Calculated properties

Mn3O2F4 [C2/m]; r2SCAN+U; hole mass (at 4° from [10−1]): 3.3 m_e; hole mass (along b): 6.5 m_e; hole mass (at 19° from [101]): 7.0 m_e
Fe(IO3)3 [P63]; DFT-r2SCAN; hole mass (in the ab plane): 3.4 m_e; hole mass (along c): 2.5 m_e
Sr(BrO3)2 [Cc]; DFT-r2SCAN; hole mass (along b): 5.1 m_e; hole mass (at 5° from the normal to the ab plane): 9.2 m_e; hole mass (at 5° from a): 15 m_e
EuMoO4Cl [P-1]; DFT-r2SCAN; hole mass (along c): 1.3 m_e; hole mass (at 13° from a): 47 m_e
Zn2GeF8 [C2/m]; DFT-r2SCAN; hole mass (along c): 1.1 m_e; hole mass (along a): 24 m_e
MgRh2O4 [Pnma]; DFT-r2SCAN; hole mass (along a): 5.3 m_e; hole mass (along b): 7.5 m_e; hole mass (along c): 16 m_e
LaTaON2 [Pmc21]; DFT-r2SCAN; hole mass (along a): 1.3 m_e; hole mass (along c): 3.0 m_e; hole mass (along b): 3.2 m_e
CrSCl [R3m]; r2SCAN+rVV10; hole mass (in the ab plane): 3.2 m_e; hole mass (along c): 4.8 m_e
MgPtSc2O6 [R-3]; DFT-r2SCAN; hole mass (in the ab plane): 2.1 m_e; hole mass (along c): 1.8 m_e
Gd2GeAt2 [R-3m]; r2SCAN+rVV10; hole mass (in the ab plane): 0.69 m_e; hole mass (along c): 6.2 m_e
Ra2PuN3 [Cmcm]; DFT-r2SCAN; hole mass (along a): 0.86 m_e; hole mass (along c): 1.0 m_e; hole mass (along b): 2.7 m_e
double perovskite NaSm2IrO6; DFT-r2SCAN; hole mass (at 16° from the normal to the bc plane): 5.4 m_e; hole mass (along b): 12 m_e; hole mass (at 16° from c): 16 m_e
ZnMnF4 [P21/c]; r2SCAN+U; hole mass (at 4° from [10−1]): 12 m_e; hole mass (along b): 17 m_e
C17H13ClO2 [P21]; r2SCAN+rVV10; hole mass (at 3° from the normal to the bc plane): 2.7 m_e; hole mass (along b): 5.0 m_e; hole mass (at 3° from c): 20 m_e
Ba3AgF7 [Cmcm]; DFT-r2SCAN; hole mass (along c): 1.8 m_e
Fe2(TeO3)Cl2 [P21/m]; r2SCAN+U+rVV10; hole mass (along [101]): 3.8 m_e; hole mass (at 20° from a): 15 m_e; hole mass (along b): 41 m_e